BaZn<sub>9</sub>Al<sub>4</sub> (I4/mcm)
functional: r2SCAN
energy above hull: 28 meV/atom
cohesive energy: 2.27 eV/atom
states at Fermi level: 0.26 per eV per atom
unenhanced Sommerfeld coefficient: 8.5 mJ/(mol K²)
density: 5.81 g/cm³

BaSrPt<sub>2</sub>Ga<sub>2</sub> (P-3m1)
functional: r2SCAN
energy above hull: 52 meV/atom
cohesive energy: 4.35 eV/atom
states at Fermi level: 0.54 per eV per atom
unenhanced Sommerfeld coefficient: 7.56 mJ/(mol K²)
density: 8.24 g/cm³
formation energy with spin-orbit coupling: -0.843 eV/atom